Computed values

At the LAK level, ZnPd2In in Fm-3m shows a cell volume (Z = 4) of 271.1 Å³ and a volume per atom of 16.94 Å³.
At the AM05 level, SrPdP6 in C2/m shows a cell volume of 335.7 Å³ and a number of formula units Z of 2.
According to GGA-PBE, NaLiS2 in P63/mmc has a cell volume of 159.1 Å³, a number of formula units Z of 2 and a volume per atom of 19.89 Å³.
According to PET-OMat-S (machine-learned potential), Pt3Co5Si8 in Cm has a cell volume of 420.1 Å³ and a number of formula units Z of 2.
According to GGA-PBE, AgCuIn4 in I422 has a cell volume (Z = 2) of 266.4 Å³ and a volume per atom of 22.20 Å³.
At the r2SCAN meta-GGA level, La3AgGa2 in P4/mmm shows a cell volume (Z = 1) of 162.7 Å³ and a volume per atom of 27.11 Å³.
According to r²SCAN-L, Ta2Co in I4/mcm has a cell volume (Z = 4) of 185.3 Å³.
At the GGA-PBEsol level, Ga2ZrO5 in Cmcm shows a cell volume (32 atoms) of 387.2 Å³.
According to r2SCAN meta-GGA, Sr4SnO5 in P4/nmm has a cell volume (80 atoms) of 1415 Å³.
According to vdW-DF3-opt2, BiB4N4 in R-3m has a cell volume (hexagonal axes, Z = 6) of 761.4 Å³ and a volume per atom of 14.10 Å³.
At the GGA-PBE level, Pt2Si in Fm-3m shows a cell volume (12 atoms) of 189.1 Å³ and a volume per atom of 15.76 Å³.
At the optB88-vdW level, LiTeF6 in Fm-3m shows a cell volume of 526.0 Å³ and a number of atoms in the cell of 32.
At the MEAM (force field) level, CoNiAl2 in Cmmm (remark: doubtful: it relaxed to a cell whose proportions differ from the given one's by over 8%) shows a cell volume (Z = 4) of 190.4 Å³.
According to GGA-PBE, rock-salt LaN has a cell volume of 149.8 Å³ and a number of formula units Z of 4.
At the revPBE0 level, Mg5S4Se in R3m shows a cell volume (hexagonal axes, 30 atoms) of 714.1 Å³.
At the r2SCAN meta-GGA level, K2VI5Br in I4mm shows a cell volume (18 atoms) of 684.2 Å³.